{"formula": "largely disordered Pb3Pd on top of amorphous zirconia, interfacial oxygen 7 nm⁻²", "xc": "r2SCAN with HSE06 band edges", "remark": "a learned potential made the glass; doubtful", "hole barrier [eV]": 3.187}
{"formula": "Sn", "sg": "I4/m", "xc": "r2SCAN", "permittivity at 633 nm (ε1)": -38, "permittivity at 633 nm (ε2)": 20}